DFT results

crystal  space group  case  functional  result
2H-CuGaO2  P63/mmc  holes  HSE06 + SOC  highest power factor over relaxation time (300 K) 48 ×10¹⁰ W/(m K² s); highest power factor over relaxation time (600 K) 86 ×10¹⁰ W/(m K² s); highest power factor over relaxation time (900 K) 110 ×10¹⁰ W/(m K² s)
Pb2S  P4/nmm  -  r2SCAN+rVV10  formation energy -0.4 eV per atom